Calculated properties

r²SCAN+rVV10 predicts that Si2H2Te (space group Cmcm, orthorhombic) has a formation energy of 0.05 eV per atom.

r2SCAN gives high-pressure UO3 a density of 8.80 g/cm³ and a cohesive energy of 6.71 eV/atom. As measured, it has a density of 8.85 g/cm³ (η, X-ray).

r²SCAN+rVV10 gives CsHg3Cl6 (space group I4/mmm, tetragonal) (remark: the magnetic order is undecided) a net magnetic moment of 0.03 μB per atom.

PBEsol with the coupling to phonons gives Pb4As3 (space group R-3m, rhombohedral) a Sommerfeld coefficient γ of 8.75 mJ/(mol K²).

r2SCAN predicts that Li2TcF6 (space group P-31m) has a bulk modulus of 67 GPa.

PET-MAD-S 1.6 (machine-learned potential) gives hcp Re (space group P63/mmc, hexagonal) (ε_biax = +1.5% in the (10-10) plane) a lowest optical phonon at the zone centre (negative if imaginary) of 111.5 cm⁻¹.

PBEsol gives Ca2N (space group R-3m) (-0.75% biaxial strain in the (0001) plane) a strain normal to the (0001) plane of 0.155 %.

r2SCAN predicts that Rb2CoH5 (space group Cmcm) has an energy above competing phases of 38 meV/atom.

r2SCAN predicts that ordered Cs0.5Na0.5O (space group Pmmn, orthorhombic) has a density of 4.32 g/cm³, an energy above competing phases of 46 meV/atom and a cohesive energy of 2.98 eV/atom.

r2SCAN predicts that Hf3Ni2Be7 (space group R-3m, rhombohedral) has a formation energy of -0.24 eV per atom.

rev-vdW-DF2 gives Tl2TaMoS4 (space group P-6m2, hexagonal) a density of 7.74 g/cm³, an energy above competing phases of 35 meV/atom and a states at Fermi level of 0.25 per eV per atom.

r2SCAN gives BaBe2(PO4)2 (space group P-3, trigonal) a static dielectric constant of 8.2.

r2SCAN predicts that AgBrF4 (space group I4/mcm, tetragonal) has a formation energy of -1.05 eV per atom.

r2SCAN gives MgTiN2 (space group R-3m, rhombohedral) a volume of 9.8 Å³ per atom.

r2SCAN gives CaScNi3Si4 (space group Cmcm) a density of 4.58 g/cm³, an energy above competing phases of 34 meV/atom, a cohesive energy of 4.99 eV/atom and a states at Fermi level of 0.46 per eV per atom.

r2SCAN predicts that Bi2UO6 (space group P-3m1) has a density of 9.99 g/cm³, an energy above competing phases of 22 meV/atom and a cohesive energy of 5.21 eV/atom.